Sm2Ge2O7 (C2/m) by a photodiode's simulation (drift-diffusion, with HSE06's gap and AMSET on r²SCAN's bands) → photodiode bandwidth 1.91 GHz, bandwidth-efficiency product 1.91 GHz, saturation current density 267.7 A/cm², quantum efficiency at 193 nm 100 %
β-gallium monoselenide by a photodiode's simulation (drift-diffusion, with HSE06's gap and AMSET on r²SCAN's bands) → photodiode bandwidth 30.79 GHz, bandwidth-efficiency product 17.10 GHz, saturation current density 6378.6 A/cm²
Zn6Ge5SiAs12 (#82), wavelength: 630, thickness: 500, diameter: 5, bias: 0, gap: HSE06, bands: semilocal by a photodiode's simulation (drift-diffusion, with HSE06's gap and AMSET on r²SCAN's bands) → photodiode bandwidth 152.94 GHz, quantum efficiency at 630 nm 95 %, bandwidth-efficiency product 144.86 GHz, saturation current density 28993.8 A/cm²